DFT results

We ran r2SCAN on CsAc(CO3)2 [C2/c] and found that its electron density of states mass is 1.6 m_e, its effective density of conduction states at 300 K is 4.9e+19 per cm³, its distance to the next conduction band is 0.20 eV, its hole mass is 9.2 m_e, its hole density of states mass is 14 m_e and its effective density of valence states at 300 K is 1.4e+21 per cm³.
When RhBe2B [No. 62] is calculated with r2SCAN, the density is 6.27 g/cm³, the energy above competing phases is 82 meV/atom, the cohesive energy is 5.18 eV/atom and the states at Fermi level is 0.19 per eV per atom.
We ran r2SCAN+rVV10 on As2OS2 [P1] (at 300 K) and found that its median speed (heat carriers along the best direction) is 1.5 km/s and its median lifetime (heat carriers along the best direction) is 7.7 ps.
When a K_Ba center in Ba4Sn3O10 [No. 139] (atomic position 4e: 0, 0, 0.3) is calculated with DD-RSH-CAM (remark: further charges may be stable), the transition level above valence band (0/-1) is 1.67 eV and the transition level below conduction band (0/-1) is 2.75 eV.
We ran r2SCAN+rVV10 on CaGeSe2 [No. 6] and found that its shear modulus is 23.3 GPa, its Young's modulus is 59.4 GPa, its Poisson ratio is 0.27, its density is 4.49 g/cm³, its hydrostatic bulk modulus is 43.0 GPa and its universal anisotropy index is 2.1.
We ran r2SCAN+U shifted to the HSE06 gap on MnV(P2O7)2 [P1] and found that its calculated onset above band gap is 0.03 eV, its onset of direct absorption at 10 per μm is 2.07 eV, its direct absorption at 589 nm is 14 per μm and its efficiency of an ideal solar cell 0.5 μm thick by direct absorption is 17.1 %.
We ran r2SCAN on pyrite-type palladium disulfide [No. 205] and found that its states at the Fermi level is 0.61 per eV per atom.
We ran r2SCAN with the coupling to phonons on AgGaAl [No. 216] (spin-orbit: if heavy) and found that its Sommerfeld coefficient γ in r2SCAN, with any correction for spin-orbit coupling is 3.75 mJ/(mol K²).
When SrAuAs [No. 194] is calculated with PET-OMat-S (machine-learned potential), the energy of formation is -0.93 eV/atom.
We ran LAK on W2MoB2 [No. 127] and found that its energy of formation is -0.28 eV/atom.
When KAuPuS3 [Cmcm] is calculated with HSE06, the calculated least direct gap is 1.46 eV.
When Pb3Ga10GeO20 [No. 12] is calculated with r2SCAN, the gap slope with pressure is -15.0 meV/GPa, the calculated gap slope with log volume is 1.66 eV, the calculated least direct gap slope with log volume is 1.41 eV and the hydrostatic bulk modulus is 111 GPa.
We ran PBEsol on AuZn5 [No. 189] (remark: doubtful: two programs disagree under PBEsol) and found that its refractive index at 193 nm is 0.518.
When Ca2ScPd9 [P4/mmm] is calculated with r2SCAN, the states at the Fermi level per eV per atom of its element (Ca 3d) is 0.20, the states at the Fermi level per eV per atom of its element (Sc 3d) is 0.43 and the states at the Fermi level per eV per atom of its element (Pd 4d) is 0.64.
When Na3Ag2AuC6 [No. 12] is calculated with PBEsol, the mean electronic relative permittivity is 4.513 and the long-wavelength refractive index (mean over directions) is 2.124.
We ran r2SCAN on BaBiO2I [No. 63] (at T = 300 K) and found that its frequency below which heat is carried (50%) is 42 cm-1 and its frequency below which heat is carried (90%) is 300 cm-1.
We ran r2SCAN+rVV10 on Na3ScNp2Se6 [No. 12] and found that its energy of formation is -1.76 eV/atom.
When Fe2InSi [No. 123] is calculated with r2SCAN-L, the volume is 13.1 Å³/atom.
When ordered AgAlSe0.5S1.5 [No. 12] is calculated with r2SCAN (remark: doubtful: it includes the strain energy of another functional's geometry), the energy of formation is -0.75 eV/atom.
When Ta4Ga2C(100) surface [No. 55] (t_film = 10.8 Å) is calculated with MACE-MPA-0 (machine-learned potential), the surface energy is 2.03 J/m2.
When Sr3Al2Ge4(001) surface [No. 12] (outermost layer Ge, subsurface Al) is calculated with r2SCAN, the work function is 3.71 eV.
When Ti3MoSe6 [No. 148] is calculated with PBEsol+DMFT, the largest lasting moment of a d shell in the paramagnet is 1.341 μB and the largest instantaneous moment of a d shell is 2.112 μB.
We ran r2SCAN+U on Ra4CeMn3O12 [R-3m] and found that its energy above hull is 0.0 meV/atom and its density is 7.95 g/cm³.
When Na2MgSn2S6 [No. 12] is calculated with r2SCAN + SOC, the valence spin splitting is 0.00 meV, the valence spin splitting coefficient α is 0.00 eV Å, the conduction spin splitting is 0.00 meV and the conduction spin splitting coefficient α is 0.00 eV Å.
When ordered Hf0.5Ti0.5CoW [No. 44] is calculated with r2SCAN, the density is 13.02 g/cm³, the mean distance to the nearest neighbour is 2.649 Å, the lattice constant a is 5.038 Å, the lattice constant b is 5.083 Å, the lattice constant c is 7.093 Å and the mean distance from the Co site to its 6 nearest neighbours is 2.527 Å.
We ran HSE12 on VFeF6 [No. 148] (+2% (0001) biaxial strain) (remark: doubtful: the cell's symmetry or starting geometry may have kept it from a lower structure) and found that its calculated band gap is 3.29 eV.
When La2Co2AlC [No. 71] is calculated with r2SCAN (remark: The state that began with all its spins parallel has lost its moments, and lies 13 meV per spin above this order in r2SCAN, which is far less than parallel spins do in the model. So its spins don't follow the model, and none of these values can be relied on), the mean spins with what they induce (Co) is 0.46 μB.
When La8Si3Te4S [No. 166] is calculated with r2SCAN+rVV10, the wavelength (dip in reflectance) is 560 nm and the reflectance (dip in reflectance) is 29 %.
When Ba2PbTe3 [P-3m1] (+2% biaxial strain in the (0001) plane) is calculated with HSE06, the mean electron mass is 0.28 m_e.
When CsGeSbI6 [P312] (at 3 GPa) is calculated with PBE0 (remark: without LO-TO splitting), the top optical phonon is 176 cm-1.
When AlSeF [No. 12] is calculated with r2SCAN+D3(BJ) (remark: doubtful), the lowest optical phonon at the zone centre (negative if imaginary) is -62.39 cm⁻¹.
When Sc3ZnC4 [No. 71] is calculated with r2SCAN, the electrons per atom (filled shells, Sc 3d) is 1.9, the band centre from the Fermi level (filled shells, Sc 3d) is -2.92 eV, the electrons per atom (filled shells, Zn 3d) is 9.9, the band centre from the Fermi level (filled shells, Zn 3d) is -7.65 eV, the electrons per atom (filled shells, C 2p) is 3.4 and the band centre from the Fermi level (filled shells, C 2p) is -4.63 eV.